When RbGeF5 (P4/mmm, #123) is calculated with r2SCAN meta-GGA, the electron DOS effective mass is 0.67 m_0, the effective density of states in the conduction band at room temperature is 1.4e+19 per cm³, the energy distance from the lowest conduction band to the next is 2.94 eV, the hole effective mass is 5.0 m_0, the density of states effective mass of holes is 9.7 m_0 and the effective density of states in the valence band at room temperature is 7.6e+20 per cm³.
We ran r2SCAN meta-GGA on FeSb4 (C2221, #20) and found that its electron DOS effective mass is 3.0 m_0, its effective density of states in the conduction band at room temperature is 1.3e+20 per cm³, its energy distance from the lowest conduction band to the next is 0.00 eV, its hole effective mass is 2.1 m_0, its density of states effective mass of holes is 4.9 m_0 and its effective density of states in the valence band at room temperature is 2.8e+20 per cm³.